DFT results

DFT (PBEsol) run on cubic LaPo (space group Fm3̄m) finished: cell volume V (Z = 4) = 280.1 Å³
rev-vdW-DF2 run on AsSb (space group Fm-3m) finished: cell volume V (Z = 4) = 198.5 Å³, volume per atom = 24.81 Å³
PET-OMAD-S (machine-learned potential) run on trigonal Hf₃Zr₃Al₆C₁₀ (space group P3̄m1) finished: cell volume V (22 atoms) = 261.4 Å³
r2SCAN+rVV10 run on Na3Ag2Cl6 (space group R-3m) finished: cell volume V (hexagonal axes) = 722.0 Å³, number of formula units Z = 3
r2SCAN meta-GGA run on tetragonal Cs₃RbCa₄As₂Sb₂ (space group I4mm) finished: cell volume V = 955.9 Å³, number of atoms in the cell = 24
SOGGA run on trigonal IrRuCu₂Al₄ (space group P3m1) finished: cell volume V = 114.1 Å³, number of atoms in the cell = 8
BLYP run on trigonal ordered HgS₀.₅Se₀.₅ (space group P3m1) finished: cell volume V (4 atoms) = 123.5 Å³
DFT (PBEsol) run on rhombohedral Ti₇Co₆ (space group R3̄m) finished: cell volume V (hexagonal axes) = 503.4 Å³, number of formula units Z = 3, volume per atom = 12.91 Å³